First-principles data

Task: estimate the r²SCAN result for orthorhombic Cu2ZnSiS2Se2 (space group #42) ((001) in-plane biaxial strain of -3%, no out-of-plane cell relaxation).
Answer: mean in-plane stress, positive in tension -6.067 GPa

Q: What does r²SCAN give for SrNb2O6 (space group P-31m) (-2.4% biaxial strain in the (0001) plane, other dimensions held)?
A: The mean in-plane stress, positive in tension is -9.859 GPa.